compound  space group  theory  plasma frequency [eV]  rms Fermi velocity [×10⁵ m/s]  resistivity times mean free path [×10⁻¹⁶ Ω m²]  lowest plasma frequency [eV]  highest plasma frequency [eV]  resistivity times mean free path along best axis [×10⁻¹⁶ Ω m²]
MoRh3Zn2  P4/mmm, tetragonal  r²SCAN  5.94  5.53  8.39  4.62  6.50  6.97
Al2Co3CuHf2  P3m1, trigonal  r²SCAN  2.36  2.42  23.0  1.63  2.65  18.4